- FeCa2N2 (C2/m, No. 12): r2SCAN+SOC μ_orb of Fe (spins ∥ [4 0 −3]) 0.027 μ_B, μ_orb of Fe (spins ∥ [102]) 0.036 μ_B
- L21 GaHfCo2: r2SCAN+SOC μ_orb of Co (spins ∥ c) 0.054 μ_B, mL(Co) with spins along the a direction 0.051 μ_B